HISS gives TaTiMo₂ (Cmmm, no. 65) (on the lattice of TaWMo2) a density of states N(E) averaged over approximately E_F ± 0.2 eV of 0.867 states/eV per atom and a mean Fermi velocity ⟨v_F⟩ of 4.180 10⁵ m/s.